Calculated properties

Formula; Functional; Remark; Result
vertical SnSe2/InSe heterostructure of monolayers; r²SCAN+rVV10; -; "E_b 11.91 meV Å⁻²; interlayer distance d 3.516 Å; interlayer dipole step 0.023 eV"
vertical HfS2/PdS2 heterostructure of monolayers; r²SCAN+rVV10; -; "E_b 14.4 meV Å⁻²; interlayer distance d 3.23 Å; interlayer dipole step 0.0769 eV"
vertical MoSeS/ZrS2 heterostructure of monolayers; r²SCAN+rVV10; -; "E_b 15.45 meV Å⁻²; interlayer distance d 3.353 Å; interlayer dipole step -0.025 eV"
vertical WSe2/SnSe2 heterostructure of monolayers; r²SCAN+rVV10; -; "E_b 15.0 meV Å⁻²; interlayer distance d 3.52 Å; interlayer dipole step -0.0528 eV"
vertical YOI/PtTe2 heterostructure of monolayers; r²SCAN+rVV10; -; "E_b 11.9 meV Å⁻²; interlayer distance d 3.87 Å; interlayer dipole step -0.149 eV"
vertical PbI2/ZrS2 heterostructure of monolayers; r²SCAN+rVV10; -; "E_b 10.46 meV Å⁻²; interlayer distance d 3.525 Å; interlayer dipole step -0.085 eV"
vertical BiOI/Mo0.5W0.5Se2 heterostructure of monolayers; r²SCAN+rVV10; -; "E_b 13.96 meV Å⁻²; interlayer distance d 3.647 Å; interlayer dipole step -0.068 eV"
vertical SnS2/Mo0.25W0.75Te2 heterostructure of monolayers; r²SCAN+rVV10; unreliable, as it has next to no gap; "E_b 14.79 meV Å⁻²; interlayer distance d 3.661 Å; interlayer dipole step 0.11 eV"
InOCl on HfNCl; r²SCAN+rVV10; -; "E_b 10.3 meV Å⁻²; interlayer distance d 3.26 Å; interlayer dipole step 0.0187 eV"
WSi2N4 on Bi2Se3; r²SCAN+rVV10; -; "E_b 16.1 meV Å⁻²; interlayer dipole step -0.128 eV"
MoTeSe on WSe2; r²SCAN+rVV10; -; "E_b 17.47 meV Å⁻²; interlayer distance d 3.524 Å; interlayer dipole step 0.06 eV"
vertical PtTe2/HfS2 heterostructure of monolayers; r²SCAN+rVV10; unreliable, as it has next to no gap; "E_b 14.78 meV Å⁻²; interlayer distance d 3.484 Å; interlayer dipole step -0.266 eV"
vertical GaSe/In2Se3-oct heterostructure of monolayers; r²SCAN+rVV10; -; "E_b 12.5 meV Å⁻²; interlayer distance d 3.50 Å; interlayer dipole step -0.161 eV"
InSe on BiOBr; r²SCAN+rVV10; -; "E_b 10.97 meV Å⁻²; interlayer distance d 3.482 Å; interlayer dipole step 0.045 eV"
MoSSe on Mo0.25W0.75Te2; r²SCAN+rVV10; -; "E_b 17.51 meV Å⁻²; interlayer distance d 3.728 Å; interlayer dipole step 0.057 eV"
vertical MoTe2/ZrNCl heterostructure of monolayers; r²SCAN+rVV10; -; "E_b 14.03 meV Å⁻²; interlayer distance d 3.637 Å; interlayer dipole step 0.094 eV"